r2SCAN+U predicts that Na2Ni(CO3)2 (R-3) has a cell volume V (hexagonal axes, 33 atoms) of 335.6 Å³.